First-principles data

Na2CuBi3ZrS8 (space group C2/m) by HSE06 -> ρ 5.113 g/cm^3, mean nearest-neighbor separation 2.649 Å, a 13.64 Å, unit-cell parameter b 7.953 Å, unit cell dimension c 8.039 Å, interaxial angle β in the conventional cell 126.2 deg
OSc₄ (space group Cmce) by r2SCAN+rVV10 -> ρ 3.39 g/cm^3, E_compound − E_competing phases 21 meV per atom, E_coh 5.23 eV atom⁻¹, electronic density of states at the Fermi level N(E_F) 0.79 per eV per atom
Ta4MnRu3 (space group Pmmm) by r2SCAN -> ρ 14.6 g/cm^3
IrNi₂O₅ (space group P1̄) by r2SCAN+U -> ρ 7.73 g/cm^3, electronic density of states at the Fermi level N(E_F) 0.032 per eV per atom
wurtz-stannite Ag₂GeHgS₄ by r2SCAN -> ρ 5.54 g/cm^3, E_compound − E_competing phases -6 meV per atom, E_coh 3.02 eV atom⁻¹; vs experiment: Ag2GeHgS4 (orthorhombic): density = 5.629 g/cm³ (X-ray density)
LuMn6Sn4Ge2 (space group P6/mmm) by r2SCAN -> ρ 8.16 g/cm^3, E_compound − E_competing phases 1 meV per atom, E_coh 3.65 eV atom⁻¹, electronic density of states at the Fermi level N(E_F) 0.55 per eV per atom
Ga₃Ti (space group Pm3̄m) by r2SCAN -> ρ 6.92 g/cm^3, E_compound − E_competing phases 72 meV per atom, E_coh 3.63 eV atom⁻¹, electronic density of states at the Fermi level N(E_F) 0.56 per eV per atom
CuInSe₂TeZr (space group Cmcm) by r2SCAN+rVV10 (remark: elastically unstable) -> ρ 6.17 g/cm^3